DFT results

We ran PBEsol+DMFT on Ir2Cu2Ni [C2/m] and found that its γel is 14.440 mJ/(mol K²). We ran r²SCAN on Ti9NbZn2 [P4/mmm] and found that its ΔE_hull is 54 meV per atom, its atomisation energy per atom is 4.33 eV per atom, its DOS(EF) is 1.10 per eV per atom, its bare electronic specific heat coefficient γ is 31.1 mJ/(mol K²) and its density is 5.43 g/cm^3. We ran r²SCAN on CaCN2 [R-3m] and found that its average linear CTE at room temperature is 8.810 ×10⁻⁶ K⁻¹, its mode-averaged Grüneisen parameter at room temperature is 0.964, its Cp at room temperature is 68.20 J/(mol K) and its entropy (298.15 K) is 69.40 J/(mol K). Experiment gives it a heat capacity of 83.2 J/(mol K) (F5_1, 298 K) and a standard entropy of 81.6 J/(mol K) (F5_1, 298 K). When Sc3Zr3PdTe2 [P-62m] is calculated with r²SCAN, the ΔE_hull is 61 meV per atom, the atomisation energy per atom is 4.94 eV per atom, the DOS(EF) is 0.70 per eV per atom, the bare electronic specific heat coefficient γ is 14.85 mJ/(mol K²), the density is 6.40 g/cm^3 and the formation enthalpy with spin-orbit coupling is -0.733 eV per atom. We ran r²SCAN on WRu3 [Pmmn] and found that its isochoric heat capacity CV at T = 50 K is 22.4 J/(mol K), its isochoric heat capacity CV at T = 100 K is 61.6 J/(mol K), its isochoric heat capacity CV at T = 200 K is 87.6 J/(mol K), its isochoric heat capacity CV at T = 298 K is 94.0 J/(mol K), its isochoric heat capacity CV at T = 600 K is 98.4 J/(mol K) and its isochoric heat capacity CV at T = 1000 K is 99.2 J/(mol K). We ran r²SCAN on Ti4Pt4Sn3Si [P-43m] and found that its average linear CTE at room temperature is 7.030 ×10⁻⁶ K⁻¹, its mode-averaged Grüneisen parameter at room temperature is 1.648, its Cp at room temperature is 280.8 J/(mol K) and its entropy (298.15 K) is 375.0 J/(mol K). When NiRe2O8 (nickel perrhenate) [C2/m] is calculated with r²SCAN+U+rVV10, the vibrational entropy at 50 K is 32 J/(mol K), the vibrational entropy at 100 K is 85 J/(mol K), the vibrational entropy at 200 K is 179 J/(mol K), the vibrational entropy at 298 K is 252 J/(mol K), the vibrational entropy at 600 K is 409 J/(mol K) and the vibrational entropy at 1000 K is 539 J/(mol K). When Ti2Se [P63/mmc] is calculated with PBEsol+DMFT, the γel is 5.283 mJ/(mol K²).